Ca7Ta8O27 (space group R3m) | r²SCAN | unit-cell volume (hexagonal axes) 1704 Å³ | number of atoms in the cell 126
VPd2 (space group Immm) | rev-vdW-DF2 | cell volume 85.82 Å³ | number of atoms in the cell 6
Hg5ZnSe2Te4 (space group #156) | PBEsol | unit cell volume (12 atoms) 377.6 Å³
TaNb4VC3 (space group #156) | PET-OMat-S (machine-learned potential) | unit-cell volume 123.3 Å³ | number of atoms in the cell 9
HfNi3Zn4 (space group #139) | LDA | unit cell volume 205.0 Å³ | number of atoms in the cell 16
ZrHfS3Se (space group #8) | r²SCAN+D3(BJ) | unit cell volume 557.3 Å³ | number of formula units Z 4
MgCr2Te4 (space group #227) | r²SCAN | conventional cell volume 1572 Å³ | number of atoms in the cell 56
InGa2BP4 (space group R3m) | r²SCAN | unit cell volume (hexagonal axes) 465.9 Å³ | number of formula units Z 3
Y3ZrIr2Rh2 (space group #99) | PET-OMAD-S (machine-learned potential) | conventional cell volume 150.9 Å³ | number of atoms in the cell 8 | volume per atom 18.87 Å³
Ru4Ge3Si (space group #146) | PET-OMat-S (machine-learned potential) | cell volume (hexagonal axes, 24 atoms) 343.1 Å³
B8C4Se3S (space group #5) | PBEsol | unit cell volume 303.4 Å³ | number of atoms in the cell 32 | volume per atom 9.481 Å³
Mn5GeB2 (space group #140) | revTPSS | volume of the unit cell 322.9 Å³ | number of atoms in the cell 32
WPtAu (space group P4/nmm) | PBEsol | cell volume 95.22 Å³ | number of formula units Z 2 | volume per atom 15.87 Å³
Hf3ZrN4 (space group #47) | AM05 | unit cell volume 92.19 Å³ | number of atoms in the cell 8 | volume per atom 11.52 Å³
Y6IrS5 (space group C2/m) | r²SCAN | cell volume 528.7 Å³ | number of formula units Z 2
InB3Al2N6 (space group #8) | PBEsol | cell volume (Z = 2) 215.7 Å³
NiCu2Sn2Sb2 (space group #8) | PET-OMat-S (machine-learned potential) | unit cell volume 286.2 Å³ | number of formula units Z 2
Mn3WO6 (space group #148) | r²SCAN+U | unit cell volume (hexagonal axes) 716.4 Å³ | number of formula units Z 6
SrHf8C2N8 (space group #63) | r²SCAN | conventional cell volume (76 atoms) 960.6 Å³
Tb2Al3C3H2 (space group R3m) | r²SCAN | unit cell volume (hexagonal axes, 30 atoms) 369.0 Å³
t-ZrO2 | CHGNet 0.3.0+D3(BJ) (machine-learned potential) | unit cell volume 68.63 Å³ | number of atoms in the cell 6
Na2AgNiF6 (space group #14) | r²SCAN+U | cell volume V (20 atoms) 250.6 Å³
ZnHg4S2Te3 (space group #160) | PET-OMat-S (machine-learned potential) | conventional cell volume (hexagonal axes) 940.8 Å³ | number of atoms in the cell 30
Y2ThNi2 (space group #12) | r²SCAN | cell volume 457.8 Å³ | number of formula units Z 4 | volume per atom 22.89 Å³